Crystal; Symmetry; Functional; Result
Mg2YAu2; I4/mmm; optB88-vdW; "unit cell volume 214.4 Å³; number of formula units Z 2"
TaAg5; C2/m; r²SCAN+rVV10; "unit-cell volume 202.9 Å³; number of formula units Z 2"
Sc5Sn3S; P63/mcm; r²SCAN; "unit-cell volume 391.1 Å³; number of atoms in the cell 18"
Y2IrH2; I4/mmm; r²SCAN; "unit cell volume 149.4 Å³; number of formula units Z 2; volume per atom 14.94 Å³"
Cs2RhBr5; P4/mmm; r²SCAN; cell volume V (8 atoms) 302.8 Å³
SrIn2P2; R-3m; r²SCAN; unit cell volume (hexagonal axes, Z = 3) 396.8 Å³
NaAg2TaO4; C2/c; PBE; unit cell volume (Z = 4) 476.8 Å³
BaAuScSe3; Cmcm; r²SCAN+rVV10; "unit cell volume 599.3 Å³; number of atoms in the cell 24; volume per atom 24.97 Å³"
Zr4H3; I41/amd; r²SCAN; cell volume (Z = 4) 411.9 Å³
CoNi4H; P2/m; r²SCAN; cell volume (12 atoms) 109.9 Å³
Ca4Rh3C5; C2/m; r²SCAN; cell volume V (24 atoms) 406.3 Å³
TiGaTa2C4; P2/m; r²SCAN+D3(BJ)+SOC; unit cell volume (8 atoms) 85.30 Å³
Pb2Zn2STe2Se; Pm; PET-OMAD-S (machine-learned potential); cell volume V (8 atoms) 222.2 Å³
CoRuAl2; P4/mmm; MACE-MPA-0 (machine-learned potential); "unit cell volume 50.65 Å³; number of atoms in the cell 4"
Pd6As2P; I4/mmm; r²SCAN; "unit cell volume (18 atoms) 284.9 Å³; volume per atom 15.83 Å³"
NaMoCl6; R-3; PBEsol; "unit cell volume (hexagonal axes) 595.5 Å³; number of formula units Z 3"